Simulation summary

Crystal & Symmetry & Method & Result \\
\hline
monoclinic V$_3$WSe$_8$ & No. 8 & DFT-HSE06 & computed monolayer energy gap 0.84 eV \\
rhombohedral Ba$_2$RhPt & No. 160 & r²SCAN+rVV10 & computed monolayer energy gap 0.00 eV \\
rhombohedral SrB$_2$H$_6$ & No. 160 & r²SCAN+rVV10 & computed monolayer energy gap 5.15 eV \\
monoclinic P & No. 6 & DFT-HSE06 & computed monolayer energy gap 1.82 eV \\
Ti3TeS8 & R-3m & r²SCAN+rVV10 & computed monolayer energy gap 0.76 eV; computed minimum vertical band gap of the free-standing layer 0.98 eV; computed single-layer band gap including spin-orbit interaction 0.75 eV \\
monoclinic In$_2$TiF$_6$ & No. 12 & DFT-HSE06 & computed monolayer energy gap 3.18 eV \\
monoclinic InCl$_3$ & No. 12 & DFT-HSE06 & computed monolayer energy gap 5.40 eV \\
BiI2Cl & C2/m & DFT-HSE06 & computed monolayer energy gap 3.34 eV \\
monoclinic Ca$_2$Co & No. 12 & r²SCAN+rVV10 & computed monolayer energy gap 0.00 eV \\
tetragonal CrO(PO$_4$) & No. 85 & DFT-HSE06 & computed monolayer energy gap 3.77 eV \\
tetragonal HgI$_2$ & No. 137 & DFT-HSE06 & computed monolayer energy gap 2.87 eV \\
GaAl2Te3 & C2/m & DFT-HSE06 & computed monolayer energy gap 2.26 eV \\
rhombohedral Th$_2$H$_2$TeSe$_2$ & No. 166 & r²SCAN+rVV10 & computed monolayer energy gap 2.66 eV; computed minimum vertical band gap of the free-standing layer 2.90 eV; computed single-layer band gap including spin-orbit interaction 2.55 eV \\
In2S3 & Cmc21 & r²SCAN+rVV10 & computed monolayer energy gap 2.35 eV; computed minimum vertical band gap of the free-standing layer 2.39 eV \\
rhombohedral La$_2$GeI$_2$ & No. 166 & DFT-HSE06 & computed monolayer energy gap 0.73 eV \\
orthorhombic Ta$_3$I$_7$ & No. 64 & DFT-HSE06 & computed monolayer energy gap 1.37 eV \\